DFT results

Calculations on an Y monovacancy in Sr₂YAlTe₅ (Cmc2₁) (under the most favorable growth conditions for the defect) with r2SCAN+rVV10 with HSE06 band edges (remark: further charges may be stable) yield a formation energy E_f of the defect with charge +1 for a Fermi level at the top of the valence band of 1.41 eV, a formation energy E_f of the defect with charge -1 for a Fermi level at the top of the valence band of 2.59 eV, a formation energy E_f of the defect with charge -2 for a Fermi level at the top of the valence band of 3.47 eV and a formation energy E_f of the defect with charge -3 for a Fermi level at the top of the valence band of 4.64 eV.
Calculations on H in an interstitial position in RbIn₅S₈ (C2/m) (under the most favorable growth conditions for the defect) with r2SCAN with HSE06 band edges (remark: further charges may be stable) yield a formation energy E_f of the defect with charge +1 for a Fermi level at the top of the valence band of -0.51 eV.
Calculations on ErSCl (Pmmn) with DFT-HSE06 (remark: 4f levels left out) yield a calculated band gap Eg of 3.86 eV.
With vdW-DF, we obtain for Re on the Zn site in zinc-blende ZnS (F4̄3m) (1 out of 16) (remark: doubtful: it includes the strain energy of another functional's geometry) a substitutional energy of 4.88 eV.
Calculations on C₈H₂₃AgN₂O₅ (P1̄) with r2SCAN+rVV10 yield a mh* at 8° from [111] of 9.3 m₀, a mh* at 19° from [111̄] of 18 m₀ and a mh* at 19° from [11̄0] of 49 m₀.
Calculations on GeAsP (P1) with DFT-HSE06 yield a calculated monolayer bandgap Eg of 2.02 eV.
Calculations on K₂MgZrSe₄ (P2/m) with r2SCAN+rVV10 yield a formation energy relative to the convex hull of 0.0 meV per atom, a cohesive energy of the solid of 4.12 eV atom⁻¹ and a density of 4.09 g/cc.
Calculations on H in an interstitial position in NaTa₃O₈ (Ibam) with DFT-HSE06 yield an E(+/0) - E_VBM of 4.22 eV and an E_CBM - E(+/0) of 0.01 eV.